DFT results

BaMg₂AgZn in I4mm, #107; LDA; unit cell volume (10 atoms): 242.4 Å³; volume per atom: 24.24 Å³
Ti₂CS in P6₃/mmc, #194; optB88-vdW; unit cell volume: 100.7 Å³; number of formula units Z: 2
MgAgSb (magnesium silver antimonide) in F4̄3m, #216; r²SCAN; unit cell volume (Z = 4): 276.4 Å³
MoSe₂ (molybdenum(IV) selenide) in P4₂/mnm, #136; SCAN; unit cell volume (Z = 2): 127.6 Å³